formula; space group; functional; depth of the opposite-spin VBM below the overall VBM [eV]; spin splitting between the conduction band edges [eV]
Li4RhSiO6; C2; r2SCAN; 0.26; 2.52
AcNpHfO6; P-31c; r2SCAN+U; 1.33; 0.59
Na2CaNiF6; P21/c; r2SCAN+U; 0.14; 0.38
Rb2PaNp3O12; P-1; r2SCAN+U; 0.69; 0.02
NaCu2AmF8; I422; r2SCAN+U; 2.49; 2.81
GdLu7O12; I212121; r2SCAN; 0.06; 0.03
Na2NpGeO6; P42/m; r2SCAN+U; 0.24; 0.10
NiMn2I6; C2/m; r2SCAN+U+rVV10; 0.37; 1.21
EuCuTeF; P4/nmm; r2SCAN; 0.88; 0.04
Rb3(O2)F2; Immm; r2SCAN; 0.46; 2.77
Pb6AmF15; R3m; r2SCAN; 1.65; 2.54
Rb2MoF6; P-3m1; r2SCAN+U; 2.99; 1.04
C8H8EuNO9; P-1; r2SCAN+rVV10; 0.05; 2.88
K3Ce(PO4)2; P21/m; r2SCAN+U; 2.27; 0.83
C30H30Gd2N2O16; P-1; r2SCAN+rVV10; 0.03; 0.02